DFT results

formula; symmetry; method; total spin moment [μB per formula unit]
Zr₃SiN; #63; r²SCAN; 0.00